Computed values

Q: What does EAM (force field) give for tetragonal AgCo₂ (space group I4/mmm, tetragonal)?
A: The cell volume is 79.98 Å³ and the number of atoms in the cell is 6.

Task: estimate the vdW-DF result for YHBrI (space group P63mc).
Answer: cell volume V (8 atoms) 211.3 Å³ and volume per atom 26.41 Å³

Q: What does DFT-HSE06 give for monoclinic NbBiO₄ (space group P2/c, monoclinic)?
A: The cell volume V is 157.8 Å³ and the number of formula units Z is 2.

Q: What does DFT-r2SCAN give for orthorhombic Ni₄Y₃Ge₄ (space group Immm, orthorhombic)?
A: The unit-cell volume is 366.5 Å³, the number of atoms in the cell is 22 and the volume per atom is 16.66 Å³.

Q: What does DFT-PBE give for tetragonal AuLi₃I₄ (space group I4/mmm, tetragonal)?
A: The unit cell volume (16 atoms) is 448.4 Å³ and the volume per atom is 28.03 Å³.

Task: estimate the PET-OMat-S+D3(BJ) (machine-learned potential) result for CdHgSe2 (space group R3m).
Answer: unit cell volume (hexagonal axes) 698.6 Å³ and number of atoms in the cell 24

Q: What does PET-OMat-S (machine-learned potential) give for delafossite CuScO₂ (space group R-3m, rhombohedral)?
A: The cell volume V (hexagonal axes) is 156.7 Å³, the number of formula units Z is 3 and the volume per atom is 13.06 Å³.

Q: What does DFT-r2SCAN give for CoBeSi (space group Pnma)?
A: The cell volume is 130.0 Å³, the number of formula units Z is 4 and the volume per atom is 10.83 Å³.

Q: What does DFT-PBE give for orthorhombic MgPbSSe (space group Pmm2, orthorhombic)?
A: The unit cell volume is 106.2 Å³ and the number of atoms in the cell is 4.

Q: What does DFT-r2SCAN give for orthorhombic NbTa₁₄Ti (space group Cmmm, orthorhombic)?
A: The conventional cell volume (Z = 2) is 575.4 Å³ and the volume per atom is 17.98 Å³.

Q: What does DFT-r2SCAN give for monoclinic NbMg₂N₃ (space group C2/c, monoclinic)?
A: The cell volume V is 294.2 Å³ and the number of atoms in the cell is 24.

Q: What does DFT-HSE06 give for LaMgNi2Ga2 (space group P-3m1)?
A: The volume of the conventional unit cell (6 atoms) is 108.9 Å³.

Task: estimate the DFT-r2SCAN result for rhombohedral Pt₂Ti₉C₈ (space group R-3m, rhombohedral).
Answer: unit cell volume (hexagonal axes) 631.6 Å³ and number of atoms in the cell 57

Task: estimate the DFT-HSE06 result for monoclinic Au₂Rb₂Cs₂HCl (space group P2/m, monoclinic).
Answer: unit cell volume 335.1 Å³ and number of atoms in the cell 8

Q: What does DFT-PBEsol give for L12 Ru₃Nb?
A: The conventional cell volume (Z = 1) is 57.12 Å³.

Q: What does SevenNet-0 (machine-learned potential) give for trigonal Mo₃W₄Nb₂ (space group P-3m1, trigonal)?
A: The unit cell volume is 148.9 Å³, the number of formula units Z is 1 and the volume per atom is 16.55 Å³.

Q: What does r2SCAN+U give for tetragonal CrLiSiO₄ (space group P4₁22, tetragonal)?
A: The cell volume V (28 atoms) is 250.0 Å³.

Task: estimate the PET-OMAD-S (machine-learned potential) result for orthorhombic Al₃AgTi₄ (space group Pmmm, orthorhombic).
Answer: unit cell volume (8 atoms) 127.2 Å³

Q: What does DFT-r2SCAN give for Sr5VSb4 (space group C2)?
A: The cell volume (120 atoms) is 4068 Å³.

Q: What does DFT-r2SCAN give for rhombohedral Ag₂Sc₂C (space group R-3m, rhombohedral)?
A: The unit cell volume (hexagonal axes, 15 atoms) is 259.6 Å³.

Task: estimate the DFT-r2SCAN result for cubic Zr₃HfP₄ (space group Pm-3m, cubic).
Answer: cell volume 146.7 Å³ and number of formula units Z 1

Task: estimate the DFT-PBEsol result for Pt7Cu (space group Fm-3m).
Answer: cell volume (32 atoms) 467.8 Å³

Task: estimate the DFT (LDA) result for tetragonal Ca₂TeO (space group P4/mmm, tetragonal).
Answer: volume of the conventional unit cell (Z = 1) 92.11 Å³

Q: What does MS2 give for cubic AgTi (space group Pm-3m, cubic)?
A: The cell volume is 34.51 Å³ and the number of formula units Z is 1.

Task: estimate the MS-PBEl result for tetragonal Mg₃BeO₄ (space group I-42m, tetragonal).
Answer: volume of the unit cell 170.9 Å³ and number of atoms in the cell 16

Q: What does DFT-r2SCAN give for Cd5PbS6 (space group C2/m)?
A: The cell volume is 510.4 Å³ and the number of formula units Z is 2.

Task: estimate the DFT-HSE06 result for tetragonal InTi (space group P4/mmm, tetragonal).
Answer: conventional cell volume 37.71 Å³, number of atoms in the cell 2 and volume per atom 18.86 Å³

Q: What does DFT-r2SCAN give for tetragonal VHoO₄ (space group I4₁/amd, tetragonal)?
A: The unit-cell volume (24 atoms) is 314.6 Å³.

Task: estimate the DFT-HSE06 result for trigonal Rb₂CsI₃ (space group P-3m1, trigonal).
Answer: volume of the conventional unit cell 325.1 Å³ and number of formula units Z 1

Q: What does DFT-r2SCAN give for SrNi3 (space group R-3m)?
A: The unit cell volume (hexagonal axes) is 554.0 Å³ and the number of formula units Z is 9.

Q: What does DFT-r2SCAN give for cubic In₄PAs₃ (space group P-43m, cubic)?
A: The volume of the unit cell is 222.2 Å³, the number of atoms in the cell is 8 and the volume per atom is 27.77 Å³.

Q: What does DFT-r2SCAN give for tetragonal Ti₂Cr₂La₃Sr₂N₁₀ (space group I4/mmm, tetragonal)?
A: The unit cell volume (Z = 2) is 528.2 Å³.